compound, symmetry, theory, result
Bi3Cu4Ni4Sb, "Fm-3m, cubic", r²SCAN+rVV10, conventional cell volume (96 atoms) 1572 Å³; volume per atom 16.38 Å³
Sn2GeSi, "Pmm2, orthorhombic", PW91, cell volume V 117.3 Å³; number of formula units Z 1
Cu9Ag, "Pmmm, orthorhombic", MACE-MPA-0 (machine-learned potential), volume of the unit cell 126.8 Å³; number of formula units Z 1; volume per atom 12.68 Å³
chromium monosilicide (CrSi), "P213, cubic", r²SCAN+D3, volume of the conventional unit cell (8 atoms) 96.80 Å³; volume per atom 12.10 Å³
ordered Mo0.75W0.25S2, "Imm2, orthorhombic", PBE+D3(BJ), cell volume 415.3 Å³; number of atoms in the cell 24
HfMgGe3O9, "R-3, rhombohedral", r²SCAN, "unit cell volume (hexagonal axes, 84 atoms) 850.1 Å³"
ordered Hf0.75Zr0.25N, "C2/m, monoclinic", PBE, volume of the conventional unit cell 188.5 Å³; number of atoms in the cell 16
VSc2AsO8, "I-4m2, tetragonal", PBEsol+U, cell volume V (Z = 2) 280.1 Å³; volume per atom 11.67 Å³
AuRh7, Fm-3m, GFN1-xTB (tight binding), cell volume (32 atoms) 470.5 Å³; volume per atom 14.70 Å³
Sn4CoLa2, "Amm2, orthorhombic", r²SCAN, volume of the unit cell 371.8 Å³; number of formula units Z 2
SnAuZr6, "Pm-3, cubic", PET-OMat-S (machine-learned potential), unit cell volume (Z = 1) 173.0 Å³
HfHgN2, "R-3m, rhombohedral", LDA, "cell volume V (hexagonal axes, Z = 3) 171.1 Å³; volume per atom 14.26 Å³"